Computed values

LiAu2Zn2 (C2/m) was studied in r²SCAN, where its DOS at EF with SOC equals 0.25 per eV per atom.
Sc6IrPt5 (Cmmm) was studied in r²SCAN, where its DOS at EF with SOC equals 0.52 per eV per atom and its cohesive energy per atom with spin-orbit coupling (SOC) equals 5.92 eV/atom.
Within r²SCAN, intermetallic RhIrIn2 (P4/mmm) is found to have a DOS at EF with SOC of 0.44 per eV per atom.
strontium platinum zinc germanide (Sr2PtZn3Ge4) (P-4m2) was studied in r²SCAN, where its DOS at EF with SOC equals 0.30 per eV per atom.
strontium bismuth nitride (Sr4Bi2N) (Cmmm) was studied in r²SCAN+rVV10, where its DOS at EF with SOC equals 0.50 per eV per atom.
Within r²SCAN, CrMnIr4Ga2 (P4/mmm) is found to have a DOS at EF with SOC of 0.38 per eV per atom.
intermetallic La3Pd3Au2 (P-62m) was studied in r²SCAN, where its DOS at EF with SOC equals 0.36 per eV per atom.
Within r²SCAN+rVV10, gold scandium telluride (AuScTe2) (Amm2) is found to have a DOS at EF with SOC of 0.19 per eV per atom.
Within r²SCAN, Mn4AuSiC2 (P-6m2) is found to have a DOS at EF with SOC of 0.37 per eV per atom.
Within r²SCAN, HfZr2Rh2CuAl3 (Amm2) is found to have a DOS at EF with SOC of 0.28 per eV per atom and a cohesive energy per atom with spin-orbit coupling (SOC) of 5.48 eV/atom.
Sr6Sb2AsS (P21/c) was studied in r²SCAN+rVV10, where its DOS at EF with SOC equals 0.22 per eV per atom.
Within r²SCAN, platinum gallium arsenide (Pt5GaAs) (P4/mmm) is found to have a DOS at EF with SOC of 0.18 per eV per atom.